Calculated properties

Task: estimate the PBE0 result for Mg2(BO3)F (space group Pnma).
Answer: formation enthalpy -2.98 eV per atom

Q: What does optB86b-vdW give for PdSc₂RuTe₂ (space group P4̄m2)?
A: The formation enthalpy is -0.87 eV per atom.

Q: What does PET-OMat-S+D3(BJ) (machine-learned potential) give for lithium zinc thiophosphate (LiZnPS₄) (space group I4̄)?
A: The formation enthalpy is -0.76 eV per atom.

Task: estimate the r2SCAN+rVV10 result for PtSeS (space group P2₁2₁2₁).
Answer: formation enthalpy -0.33 eV per atom

Q: What does PET-OMat-S (machine-learned potential) give for HfZrTi2N4 (space group P4/mmm)?
A: The formation enthalpy is -1.75 eV per atom.

Task: estimate the r²SCAN result for Be₄TeO₇ (space group F4̄3m).
Answer: formation enthalpy -2.36 eV per atom

Q: What does r²SCAN give for ZnGaAlTe₄ (space group I4̄)?
A: The formation enthalpy is -0.52 eV per atom.

Task: estimate the r2SCAN+rVV10 result for MgZn₂F₆ (space group P3̄1m).
Answer: formation enthalpy -3.02 eV per atom